Computed values

ScNbPd2Sn2 in #31 / DFT (r2SCAN) / bandgap pressure coefficient αP: -0.6 meV/GPa / calculated ∂Eg/∂(ln V): 0.08 eV / calculated slope of the minimum direct gap vs. ln(V/V0): -0.18 eV / bulk modulus (K): 126 GPa
fluorite CaF2, F vacancy defect / r²SCAN with HSE06 band edges / ZPL energy for hole capture by the 0 charge state: 7.44 eV / reorganisation energy λ for hole capture by a centre of charge 0: 1.86 eV / average vibrational quantum for hole capture by a center of charge 0: 38 meV / lower-bound Huang-Rhys factor for capture of a hole by the defect with charge 0: 48.4 / classical NMP hole-capture barrier (initial charge state 0): 4.18 eV / photoluminescence peak energy for radiative recombination of a valence-band hole with the defect in charge state 0: 5.58 eV